DFT results

DFT-PBE predicts that β-Ga2Se3 (space group Cc, no. 9) has a cell volume V (20 atoms) of 524.2 Å³.
DFT-PBEsol gives hexagonal ordered Na0.5Li0.5Te (space group P6_3/mmc, no. 194) a cell volume V (8 atoms) of 219.0 Å³.
SevenNet-l3i5 (machine-learned potential) gives GdPtP (space group P-6m2) a cell volume V (Z = 1) of 59.05 Å³ and a volume per atom of 19.68 Å³.
DFT (r2SCAN) gives hexagonal B2O3 (space group P6_3/m, no. 176) a cell volume V (20 atoms) of 231.6 Å³.
SCAN predicts that gamma TiAl has a cell volume V of 32.05 Å³ and a number of atoms in the cell of 2.
DFT (r2SCAN) gives rhombohedral Li2RuSbO6 (space group R-3, no. 148) a cell volume V (hexagonal axes, 60 atoms) of 657.6 Å³.
DFT-PBEsol gives Sr2HgBi2 (space group Ibam) a cell volume V (Z = 4) of 694.6 Å³ and a volume per atom of 34.73 Å³.
r2SCAN+SOC predicts that tetragonal V4AlSn (space group I422, no. 97) has a cell volume V (Z = 2) of 187.6 Å³ and a volume per atom of 15.64 Å³.
rev-vdW-DF2 predicts that monoclinic TaPtS2Se2 (space group Pm, no. 6) has a cell volume V of 123.9 Å³ and a number of formula units Z of 1.
SOGGA predicts that wurtzite-stannite Ag2HgSnSe4 has a cell volume V of 431.8 Å³ and a number of formula units Z of 2.
optB88-vdW gives rhombohedral Sr2PdCu (space group R3m, no. 160) a cell volume V (hexagonal axes, 12 atoms) of 374.0 Å³.
DFT-PBEsol predicts that CsSbF4 (space group C2) has a cell volume V of 259.6 Å³ and a number of formula units Z of 2.
hybrid DFT (HSE06) gives rhombohedral LiF (space group R3m, no. 160) a cell volume V (hexagonal axes) of 293.0 Å³, a number of formula units Z of 18 and a volume per atom of 8.140 Å³.
DFT-PBEsol gives tetragonal Rh2GaB2 (space group I4/mmm, no. 139) a cell volume V (Z = 2) of 109.3 Å³.
DFT (r2SCAN) gives cubic Sr3WO6 (space group Fm-3m, no. 225) a cell volume V (Z = 4) of 618.4 Å³.
PET-MAD-S 1.6+D3(BJ) (machine-learned potential) gives monoclinic ordered Y3In0.5Al0.5N4 (space group C2/m, no. 12) a cell volume V (32 atoms) of 429.9 Å³ and a volume per atom of 13.43 Å³.
DFT (r2SCAN) gives tetragonal MnFeNi4Rh2 (space group P4/mmm, no. 123) a cell volume V (Z = 1) of 96.00 Å³.
DFT-PBEsol predicts that monoclinic HfTi3N4Se2 (space group Cm, no. 8) has a cell volume V of 262.7 Å³, a number of formula units Z of 2 and a volume per atom of 13.14 Å³.
PBE+D3 predicts that CsCl-type LaHg (space group Pm-3m) has a cell volume V (2 atoms) of 58.06 Å³.
DFT (r2SCAN) gives monoclinic MnZrS3 (space group P2_1/m, no. 11) a cell volume V of 188.7 Å³, a number of atoms in the cell of 10 and a volume per atom of 18.87 Å³.
HISS predicts that orthorhombic Ga5Sb3Te3 (space group Pmm2, no. 25) has a cell volume V (11 atoms) of 329.8 Å³.
DFT (r2SCAN) gives orthorhombic Mn3Pt2CuSb3 (space group Imm2, no. 44) a cell volume V (Z = 2) of 353.2 Å³ and a volume per atom of 19.62 Å³.
PET-OMat-S (machine-learned potential) predicts that NiGa2Se4 (space group I-42m) has a cell volume V (Z = 2) of 338.7 Å³.
DFT (r2SCAN) predicts that orthorhombic Y3Ni5Si (space group Imma, no. 74) has a cell volume V of 586.1 Å³ and a number of atoms in the cell of 36.